Calculated properties

Task: estimate the PBEsol result for Mn₄ZrHf (F4̄3m) (remark: another spin order may be lower).
Answer: magnetic moment 2.70 μB per formula unit